Simulation summary

Within r2SCAN, LiCu2O3 in I-4m2 is found to have a unit cell volume (Z = 2) of 121.6 Å³ and a volume per atom of 10.13 Å³.
Pt5Ge in C2/m was studied in PET-MAD-S 1.6 (machine-learned potential), where its unit cell volume (Z = 2) equals 185.5 Å³.
CuLa3Se7Sn in P6_3 was studied in PBEsol, where its unit cell volume equals 609.7 Å³, its number of formula units Z equals 2 and its volume per atom equals 25.40 Å³.
Ta$_{4}$VW in C2/m was studied in PBEsol, where its unit cell volume (Z = 2) equals 198.9 Å³.
Y$_{3}$AgSiSe$_{7}$ in P6$_{3}$ was studied in r²SCAN+rVV10, where its unit cell volume (24 atoms) equals 558.0 Å³.
GeSi2O6 in C222 was studied in PET-OMat-S+D3(BJ) (machine-learned potential), where its unit cell volume (18 atoms) equals 264.4 Å³.
Within HSE06, NbV$_{2}$Mo in F$\bar{4}$3m is found to have a unit cell volume (Z = 4) of 236.3 Å³ and a volume per atom of 14.77 Å³.
Ba$_{3}$ZrTi$_{2}$O$_{9}$ in P$\bar{3}$m1 was studied in PBEsol, where its unit cell volume equals 198.5 Å³ and its number of atoms in the cell equals 15.
Within PBE0, CuAlS2 in C2 is found to have a unit cell volume of 342.3 Å³ and a number of atoms in the cell of 16.
Within PBEsol, SrLaAgSTe$_{2}$ in Cmcm is found to have a unit cell volume of 677.8 Å³ and a number of atoms in the cell of 24.
AlGaNAs in Pm was studied in PBEsol, where its unit cell volume equals 140.4 Å³ and its number of formula units Z equals 2.
Within AM05, Ba2TiZrO6 in P4/mmm is found to have a unit cell volume of 136.1 Å³ and a number of formula units Z of 1.
Within PBEsol, beta-trilithium antimonide is found to have a unit cell volume of 273.5 Å³ and a number of formula units Z of 4.
Within r²SCAN+rVV10, tetragonal tungstia in P4/nmm is found to have a unit cell volume of 110.7 Å³ and a number of formula units Z of 2.
Within r²SCAN+rVV10, CsRbMn$_{2}$H$_{6}$ in Fm$\bar{3}$m is found to have a unit cell volume of 555.2 Å³ and a number of formula units Z of 4.
Within r2SCAN, Nd$_{3}$Ru$_{4}$Ge$_{13}$ in Pm$\bar{3}$n is found to have a unit cell volume (Z = 2) of 752.0 Å³.
CaLaCu3 in Cmcm was studied in r2SCAN, where its unit cell volume (Z = 4) equals 438.0 Å³.
SiO$_{2}$ (silicon(IV) oxide) in Imma was studied in PBEsol, where its unit cell volume equals 272.3 Å³ and its number of formula units Z equals 8.
AlGaB$_{2}$N$_{4}$ in P$\bar{4}$2m was studied in LDA, where its unit cell volume (8 atoms) equals 64.27 Å³.
Lu2Te3 in R-3m was studied in r²SCANh, where its unit cell volume (hexagonal axes) equals 513.4 Å³ and its number of formula units Z equals 3.
Within BEEF-vdW, delafossite CuAlO2 in R-3m is found to have a unit cell volume (hexagonal axes, 12 atoms) of 124.5 Å³.
Within r²SCAN-L, MoPt$_{3}$Si$_{2}$ in P4/mmm is found to have a unit cell volume (Z = 1) of 88.41 Å³.
Within r2SCAN, Nb$_{3}$WMo$_{2}$ in Cm is found to have a unit cell volume (12 atoms) of 200.8 Å³.
Within r2SCAN, B2AsSb in R3m is found to have a unit cell volume (hexagonal axes) of 381.6 Å³ and a number of formula units Z of 6.